First-principles data

Compound  Symmetry  Method  Electron mean free path at 300 K [nm]  Phonon-limited electrical resistivity at 300 K [μΩ·cm]  r2SCAN resistivity of a square wire of width 8 nm at 300 K, including any spin-orbit correction [μΩ·cm]  Drude relaxation time at 300 K (r2SCAN, with any spin-orbit correction) [fs]  r2SCAN electrical resistivity anisotropy ratio (max/min, including any SOC correction)  Lowest principal value of ρe-ph at 300 K from r2SCAN with any correction for spin-orbit interaction [μΩ·cm]
monoclinic Th3Y  C2/m  the Boltzmann equation for a metal (on r2SCAN's electron-phonon coupling, with PBEsol's spin-orbit correction)  2.8  46.84  51.9  5.5  1.33  40.90